Simulation summary

Ag2AuAlF6 [#12], positive charge carriers (holes)
functional: r2SCAN with spin–orbit coupling
S (600 K, doping 1e+18 cm⁻³): 832 μV K⁻¹
S (600 K, doping 1e+19 cm⁻³): 634 μV K⁻¹
S (600 K, doping 1e+20 cm⁻³): 436 μV K⁻¹
S (600 K, doping 1e+21 cm⁻³): 239 μV K⁻¹

Ba2BiInS5 [#36], mobile electrons
functional: HSE06 with spin–orbit coupling
S (600 K, doping 1e+18 cm⁻³): -636 μV K⁻¹
S (600 K, doping 1e+19 cm⁻³): -438 μV K⁻¹
S (600 K, doping 1e+20 cm⁻³): -241 μV K⁻¹
S (600 K, doping 1e+21 cm⁻³): -56 μV K⁻¹